First-principles data

With HSE06, we obtain for glassy 53.3SiO2·44.1MgO·2.6Y2O3 (remark: a learned potential made the glass) a computed E_g including tail states of 5.397 eV.
Calculations on amorphous Si73Al27 oxynitride with 20% N with r²SCAN (remark: a learned potential made the glass) yield a computed E_g including tail states of 3.829 eV.